Computed values

With PET-MAD-S 1.6 (machine-learned potential), we obtain for tetragonal Al<sub>5</sub>As<sub>4</sub>Sb (space group No. 82) (+1.5% strain applied along the [001] axis) an E<sub>strained</sub> − E<sub>unstrained</sub> of 1.209 meV per atom and a longitudinal stress in uniaxial tension (+) or compression (−) of 1.057 GPa.
With DFT-PBEsol, we obtain for Pd5ZnBi (space group P4/mmm) (+1% biaxial strain in the (001) plane) an E<sub>strained</sub> − E<sub>unstrained</sub> of 1.044 meV per atom and an avg. in-plane stress (+ = tension) of 0.976 GPa.
With GFN1-xTB (tight binding), we obtain for rhombohedral InGa<sub>3</sub>PAs<sub>3</sub> (space group No. 160) (+3% strain applied along the [1-100] axis) an E<sub>strained</sub> − E<sub>unstrained</sub> of 5.069 meV per atom and a longitudinal stress in uniaxial tension (+) or compression (−) of 2.279 GPa.
Calculations on tetragonal Mg<sub>3</sub>Zn<sub>2</sub>O<sub>5</sub> (space group No. 139) ([001], [100] shear strain component = +5.4%) with PET-MAD-S 1.6+D3(BJ) (machine-learned potential) yield an E<sub>strained</sub> − E<sub>unstrained</sub> of 10.38 meV per atom and a shear stress σ<sub>s</sub> of 6.600 GPa.
Calculations on Mg4TiSnO8 (space group P-1) (-1% biaxial strain in the (001) plane) with PET-OMat-S (machine-learned potential) yield an E<sub>strained</sub> − E<sub>unstrained</sub> of 1.877 meV per atom and an avg. in-plane stress (+ = tension) of -2.466 GPa.
Calculations on Li2O (space group Fm-3m) (-1.5% biaxial strain in the (110) plane) with DFT-PBEsol yield an E<sub>strained</sub> − E<sub>unstrained</sub> of 2.805 meV per atom and an avg. in-plane stress (+ = tension) of -3.137 GPa.
With PET-MAD-S 1.6 (machine-learned potential), we obtain for tetragonal Si<sub>3</sub>C<sub>2</sub>Ge (space group No. 119) (biaxially strained by +1.5% in the (100) plane) an E<sub>strained</sub> − E<sub>unstrained</sub> of 5.778 meV per atom and an avg. in-plane stress (+ = tension) of 4.622 GPa.
With rev-vdW-DF2, we obtain for alpha-cristobalite GeO<sub>2</sub> (space group No. 92) (biaxially strained by -1.5% in the (100) plane) an E<sub>strained</sub> − E<sub>unstrained</sub> of 1.315 meV per atom and an avg. in-plane stress (+ = tension) of -1.003 GPa.
Calculations on Hf3Zr3GaBi2 (space group P-62m) (+4.5% biaxial strain in the (11-20) plane, other dimensions held) with MACE-MPA-0 (machine-learned potential) yield an E<sub>strained</sub> − E<sub>unstrained</sub> of 56.21 meV per atom and an avg. in-plane stress (+ = tension) of 8.026 GPa.
Calculations on tetragonal InGa<sub>2</sub>N<sub>3</sub> (space group No. 119) (+3% strain applied along the [001] axis) with SCAN+rVV10 yield an E<sub>strained</sub> − E<sub>unstrained</sub> of 5.031 meV per atom and a longitudinal stress in uniaxial tension (+) or compression (−) of 4.658 GPa.
Calculations on β-Mn-type Mo<sub>3</sub>Al<sub>2</sub>C (+1.6% strain applied along the [111] axis) with PET-MAD-S 1.6 (machine-learned potential) yield an E<sub>strained</sub> − E<sub>unstrained</sub> of 3.391 meV per atom and a longitudinal stress in uniaxial tension (+) or compression (−) of 5.102 GPa.
Calculations on NaBC (space group P63/mmc) (+1.5% biaxial strain in the (0001) plane) with DFT-r2SCAN yield an E<sub>strained</sub> − E<sub>unstrained</sub> of 7.393 meV per atom and an avg. in-plane stress (+ = tension) of 8.080 GPa.
Calculations on rhombohedral Al<sub>4</sub>PAsSb<sub>2</sub> (space group No. 160) ([1-100], [11-20] shear strain component = +1.2%) with DFT-PBEsol yield an E<sub>strained</sub> − E<sub>unstrained</sub> of 0.420 meV per atom and a shear stress σ<sub>s</sub> of 0.445 GPa.
Calculations on A-type Y2O3 (space group P-3m1) (+3.6% shear strain between [0001] and [11-20]) with DFT-r2SCAN yield an E<sub>strained</sub> − E<sub>unstrained</sub> of 4.818 meV per atom and a shear stress σ<sub>s</sub> of 3.164 GPa.
With DFT-r2SCAN, we obtain for tetragonal Al<sub>3</sub>NAs<sub>2</sub> (space group No. 119) (+0.75% strain applied along the [110] axis) an E<sub>strained</sub> − E<sub>unstrained</sub> of 0.396 meV per atom and a longitudinal stress in uniaxial tension (+) or compression (−) of 0.970 GPa.
With MACE-MPA-0 (machine-learned potential), we obtain for cubic K<sub>2</sub>TaBr<sub>6</sub> (space group No. 225) (+1.2% strain applied along the [110] axis) an E<sub>strained</sub> − E<sub>unstrained</sub> of 0.136 meV per atom and a longitudinal stress in uniaxial tension (+) or compression (−) of 0.104 GPa.
With DFT-PBEsol, we obtain for tetragonal K<sub>3</sub>InBr<sub>4</sub> (space group No. 139) (biaxially strained by +2.4% in the (001) plane) an E<sub>strained</sub> − E<sub>unstrained</sub> of 4.902 meV per atom and an avg. in-plane stress (+ = tension) of 0.871 GPa.
Calculations on rhombohedral Mg<sub>2</sub>GaAl<sub>3</sub>O<sub>8</sub> (space group No. 160) ((10-10) biaxial strain, ε<sub>∥</sub> = +2.4%, ε<sub>⊥</sub> = 0) with SevenNet-l3i5 (machine-learned potential) yield an E<sub>strained</sub> − E<sub>unstrained</sub> of 14.34 meV per atom and an avg. in-plane stress (+ = tension) of 9.140 GPa.
Calculations on GaAl3N4 (space group Cm) (-1.5% biaxial strain in the (001) plane) with DFT-r2SCAN yield an E<sub>strained</sub> − E<sub>unstrained</sub> of 6.583 meV per atom and an avg. in-plane stress (+ = tension) of -6.500 GPa.
With r²SCAN+D3(BJ), we obtain for Nb3Te2 (space group I4/mmm) (+2% biaxial strain in the (001) plane, other dimensions held) (remark: doubtful) an E<sub>strained</sub> − E<sub>unstrained</sub> of 15.33 meV per atom.
Calculations on zinc-blende GaN (+0.75% strain applied along the [111] axis) with Stillinger-Weber (force field) yield an E<sub>strained</sub> − E<sub>unstrained</sub> of 0.622 meV per atom and a longitudinal stress in uniaxial tension (+) or compression (−) of 2.346 GPa.
With r²SCAN+D3(BJ)-ATM, we obtain for stannite-type Cu<sub>2</sub>CdGeTe<sub>4</sub> (-1.6% strain applied along the [001] axis) an E<sub>strained</sub> − E<sub>unstrained</sub> of 0.847 meV per atom and a longitudinal stress in uniaxial tension (+) or compression (−) of -0.584 GPa.
With rev-vdW-DF2, we obtain for Nb2MoTe6 (space group C2/m) (+0.5% biaxial strain in the (100) plane) an E<sub>strained</sub> − E<sub>unstrained</sub> of 0.230 meV per atom and an avg. in-plane stress (+ = tension) of 0.399 GPa.
Calculations on rhombohedral K<sub>4</sub>ZnSb<sub>2</sub> (space group No. 166) (biaxially strained by -1% in the (10-10) plane) with PET-OMAD-S+D3(BJ) (machine-learned potential) yield an E<sub>strained</sub> − E<sub>unstrained</sub> of 0.757 meV per atom and an avg. in-plane stress (+ = tension) of -0.334 GPa.